According to DFT (r2SCAN), Ir3Rh4P4 (space group P-6m2, No. 187) has a crystallographic density D_x of 12.30 g cm⁻³, an energy relative to the most stable decomposition products of 238 meV/atom, an atomization energy per atom of 5.63 eV per atom and a density of states at the Fermi level of 0.63 per eV per atom. At the r2SCAN+rVV10 level, Bi2Tl2Pt (space group P4bm, No. 100) shows a crystallographic density D_x of 12.43 g cm⁻³, an energy relative to the most stable decomposition products of 67 meV/atom, an atomization energy per atom of 3.28 eV per atom and a density of states at the Fermi level of 0.42 per eV per atom. According to r2SCAN+U, La2TiVO6 (space group R-3) has a crystallographic density D_x of 6.36 g cm⁻³ and an energy relative to the most stable decomposition products of 10 meV/atom. According to DFT-PBE, rhombohedral FeF3 (space group R-3c) has a crystallographic density D_x of 3.28 g cm⁻³, an energy relative to the most stable decomposition products of -195 meV/atom and an atomization energy per atom of 4.29 eV per atom. As measured, it has a density of 3.52 g/cm³ (293 K) and a cohesive energy of 4.25 eV per atom (heats of formation). According to DFT (r2SCAN), YLuLi2O4 (space group P4/mmm, No. 123) has a crystallographic density D_x of 6.66 g cm⁻³, an energy relative to the most stable decomposition products of 253 meV/atom and an atomization energy per atom of 5.80 eV per atom. According to DFT (r2SCAN), SnIrLa (space group P-62m, No. 189) has a crystallographic density D_x of 10.80 g cm⁻³, an energy relative to the most stable decomposition products of -57 meV/atom, an atomization energy per atom of 5.66 eV per atom and a density of states at the Fermi level of 0.70 per eV per atom. According to r2SCAN+D4, C2Se2Cl4 (space group C2/m, No. 12) has a crystallographic density D_x of 2.44 g cm⁻³ and an energy relative to the most stable decomposition products of 440 meV/atom. According to r2SCAN+rVV10, TcRuCl6 (space group P-31m, No. 162) has a crystallographic density D_x of 3.64 g cm⁻³ and an atomization energy per atom of 3.57 eV per atom. At the DFT (r2SCAN) level, Y4SnGe3O14 (space group R-3m) shows a crystallographic density D_x of 6.02 g cm⁻³, an energy relative to the most stable decomposition products of 3 meV/atom and an atomization energy per atom of 6.08 eV per atom. According to DFT (r2SCAN), Co8Mn3ScSi4 (space group Pm-3m, No. 221) has a crystallographic density D_x of 7.32 g cm⁻³, an energy relative to the most stable decomposition products of 24 meV/atom, an atomization energy per atom of 4.88 eV per atom and a density of states at the Fermi level of 0.24 per eV per atom. At the DFT (r2SCAN) level, BiNi2Te (space group P-6m2, No. 187) shows a crystallographic density D_x of 10.07 g cm⁻³, an energy relative to the most stable decomposition products of 31 meV/atom, an atomization energy per atom of 3.55 eV per atom and a density of states at the Fermi level of 0.63 per eV per atom. According to DFT-PBE, Al2W (space group Cmcm, No. 63) has a crystallographic density D_x of 8.61 g cm⁻³, an atomization energy per atom of 5.18 eV per atom and a density of states at the Fermi level of 0.27 per eV per atom. At the DFT (r2SCAN) level, Ir6GeP2 (space group Immm, No. 71) shows a crystallographic density D_x of 16.14 g cm⁻³, an energy relative to the most stable decomposition products of 54 meV/atom, an atomization energy per atom of 6.27 eV per atom and a density of states at the Fermi level of 0.45 per eV per atom. At the DFT-PBE level, Os5Ta3 (space group I4/mmm, No. 139) shows a crystallographic density D_x of 19.77 g cm⁻³, an energy relative to the most stable decomposition products of 104 meV/atom, an atomization energy per atom of 8.40 eV per atom and a density of states at the Fermi level of 1.13 per eV per atom. According to r2SCAN+U+rVV10, FeO2H (space group Cmc21, No. 36) has a crystallographic density D_x of 3.86 g cm⁻³ and an energy relative to the most stable decomposition products of 56 meV/atom. Measurements on FeO2H (goethite (α), Pnma) find a density of 4.3 g/cm³. According to r2SCAN+U, CaLaFe2O6 (space group R-3) has a crystallographic density D_x of 5.60 g cm⁻³ and an energy relative to the most stable decomposition products of 4 meV/atom. At the r2SCAN+rVV10 level, CsCdI3 (space group P-1) shows a crystallographic density D_x of 5.01 g cm⁻³ and an atomization energy per atom of 2.44 eV per atom. According to DFT (r2SCAN), Fe3Al10 (space group P63/mmc) (no spin) has a crystallographic density D_x of 4.00 g cm⁻³, an atomization energy per atom of 4.02 eV per atom and a density of states at the Fermi level of 0.682 per eV per atom. According to r2SCAN+rVV10, MnLi2PO3N (space group Pmn21, No. 31) has a crystallographic density D_x of 3.27 g cm⁻³, an energy relative to the most stable decomposition products of 131 meV/atom and an atomization energy per atom of 4.91 eV per atom. At the DFT (r2SCAN) level, Sr2GeTcO6 (space group P21/c) shows a crystallographic density D_x of 6.26 g cm⁻³, an energy relative to the most stable decomposition products of 51 meV/atom and an atomization energy per atom of 5.50 eV per atom. According to DFT (r2SCAN), Zn14Ni8Lu7 (space group Fm-3m, No. 225) has a crystallographic density D_x of 9.45 g cm⁻³, an energy relative to the most stable decomposition products of 57 meV/atom, an atomization energy per atom of 3.40 eV per atom and a density of states at the Fermi level of 0.44 per eV per atom. According to r2SCAN+rVV10, PtLi2S2 (space group Immm, No. 71) has a crystallographic density D_x of 5.04 g cm⁻³ and an atomization energy per atom of 4.08 eV per atom. According to DFT (r2SCAN), BiPtSb (space group P213, No. 198) has a crystallographic density D_x of 11.94 g cm⁻³, an energy relative to the most stable decomposition products of 12 meV/atom, an atomization energy per atom of 3.89 eV per atom and a density of states at the Fermi level of 0.18 per eV per atom. At the r2SCAN+rVV10 level, Bi2CsBS5 (space group P21/m, No. 11) shows a crystallographic density D_x of 5.24 g cm⁻³, an energy relative to the most stable decomposition products of 5 meV/atom and an atomization energy per atom of 3.77 eV per atom. According to vdW-DF3-opt2, GeSbAsTe (space group Pm, No. 6) has a crystallographic density D_x of 6.04 g cm⁻³ and a density of states at the Fermi level of 0.08 per eV per atom. At the DFT (r2SCAN) level, VCdBr4 (space group P2/m, No. 10) shows a crystallographic density D_x of 4.63 g cm⁻³, an energy relative to the most stable decomposition products of 6 meV/atom and an atomization energy per atom of 3.02 eV per atom. At the r2SCAN+rVV10 level, kesterite-type ZnAg2GeSe4 shows a crystallographic density D_x of 5.69 g cm⁻³, an energy relative to the most stable decomposition products of 6 meV/atom and an atomization energy per atom of 3.24 eV per atom. At the DFT (r2SCAN) level, Au3Y3Sb4 (space group I-43d, No. 220) shows a crystallographic density D_x of 9.17 g cm⁻³ and an energy relative to the most stable decomposition products of -44 meV/atom. In experiments on it, the density is 9.35 g/cm³ (directly measured density). At the DFT (r2SCAN) level, SrN2 (space group I4/mmm, No. 139) shows a crystallographic density D_x of 4.15 g cm⁻³, an energy relative to the most stable decomposition products of -185 meV/atom, an atomization energy per atom of 4.44 eV per atom and a density of states at the Fermi level of 0.04 per eV per atom. According to r2SCAN+rVV10, BaSe7O15 (space group Pm, No. 6) has a crystallographic density D_x of 4.50 g cm⁻³ and an atomization energy per atom of 3.79 eV per atom. According to r2SCAN+rVV10, KZnSb (space group P-6m2) has a crystallographic density D_x of 4.07 g cm⁻³, an energy relative to the most stable decomposition products of 13 meV/atom and an atomization energy per atom of 2.29 eV per atom. At the DFT (r2SCAN) level, ordered Ba0.5Sr0.5Pd2 (space group F-43m, No. 216) shows a crystallographic density D_x of 8.64 g cm⁻³, an energy relative to the most stable decomposition products of 15 meV/atom, an atomization energy per atom of 4.01 eV per atom and a density of states at the Fermi level of 0.26 per eV per atom.